DFT results

| Formula | Space group | Method | Remark | YInS3–LaInS3 mixing energy (Pnma endmembers as reference) [meV atom⁻¹] |
|---|---|---|---|---|
| La3YIn4S12 | Pm | HSE06 | doubtful: it includes the strain energy of another functional's geometry | 2.986 |